DFT results

formula, symmetry, theory, unit cell volume [Å³], number of atoms in the cell, volume per atom [Å³]
C₁₃H₁₀Cl₂N₂O, C2/c, r2SCAN+rVV10, 1178, 112, 10.52